Q: What does HSE06 give for In3Al2F9 (space group R-3c)?
A: The computed band gap Eg is 4.7 eV.

Task: estimate the r2SCAN+SOC result for electrons in K3NO4 (space group Pnma).
Answer: Seebeck coefficient S at T = 900 K and doping concentration 1e+18 cm⁻³ -566 μV K⁻¹, Seebeck coefficient S at T = 900 K and doping concentration 1e+19 cm⁻³ -369 μV K⁻¹ and Seebeck coefficient S at T = 900 K and doping concentration 1e+20 cm⁻³ -182 μV K⁻¹

Q: What does HSE06 give for BaSrLaBiO6 (space group P-1)?
A: The computed band gap Eg is 3.6 eV.

Q: What does r²SCAN give for Ru4Ir5 (space group I4/mmm)?
A: The N(EF) is 0.87 per eV per atom.

Task: estimate the r²SCAN result for Nb2Pd8Ga (space group Immm).
Answer: 4d-projected local density of states at the Fermi level per eV per niobium atom 1.00, 4d-projected local density of states at the Fermi level per eV per palladium atom 0.19, 4s-projected local density of states at the Fermi level per eV per gallium atom 0.029 and 4p-projected local density of states at the Fermi level per eV per gallium atom 0.17

Task: estimate the r²SCAN result for BaZn12 (space group I4/mmm).
Answer: electric field gradient Vzz at Ba 5.34 ×10²¹ V/m², EFG asymmetry parameter η at the Ba site 0.00, abs(CQ) for Ba 30.5 MHz and highest zero-field quadrupole resonance frequency of the Ba nuclei 15.2 MHz

Task: estimate the GGA-PBEsol result for LaZn2HgSi (space group I4mm).
Answer: wavenumber of the lowest-lying optical phonon at the Brillouin zone centre (negative if imaginary) 63.48 cm^-1

Q: What does r²SCAN give for iridium-193 Mössbauer spectra of IrAuZn2 (space group P4/mmm)?
A: The Ir Mössbauer isomer shift with respect to iridium metal is -1.38 mm/s.

Task: estimate the r2SCAN+rVV10 result for CsPbAsBr6 (space group P312).
Answer: energy above hull (E_hull) 99 meV atom⁻¹, cohesion energy 2.73 eV per atom, crystallographic density Dx 4.07 g/cm³ and energy of formation including the spin-orbit interaction -0.934 eV per atom

Q: What does r2SCAN+rVV10 give for C14H11ErN2O11 (space group P-1)?
A: The density-of-states mass of conduction electrons is 5.3 m_0, the CB effective density of states at 300 K is 3.1e+20 per cm³, the spacing of the two lowest CBs is 0.15 eV, the hole effective mass is 44 m_0, the hole density-of-states effective mass is 16 m_0 and the Nv at 300 K is 1.6e+21 per cm³.

Q: What does r2SCANh give for defect chalcopyrite HgGa2S4 (space group I-4)?
A: The net magnetization is 0.0 μB/atom.

Task: estimate the HSE06 result for MoRuSi (space group Pnma).
Answer: density of states within about 0.4 eV of the Fermi energy 0.391 states/eV per atom

Task: estimate the GGA-PBEsol result for ordered CdSe0.125Te0.875 (space group Pmm2).
Answer: average electron effective mass 0.05 m_0

Task: estimate the r²SCAN result for MgRh2Si (space group P4/mmm).
Answer: N(EF) 0.38 per eV per atom

Q: What does r2SCAN+rVV10 with HSE06 band edges give for SnSb2Te4 on MoSeTe (remark: this method failed a lab check: barrier for holes)?
A: The valence band discontinuity ΔEv (positive if higher in MoSeTe) is -0.0737 eV.

Q: What does r2SCAN+rVV10 give for K2TlNbBr8 (space group P-1)?
A: The average Bader volume of K is 21.6 Å3, the average Bader volume of Tl is 32.5 Å3, the average Bader volume of Nb is 12.2 Å3 and the average Bader volume of Br is 38.3 Å3.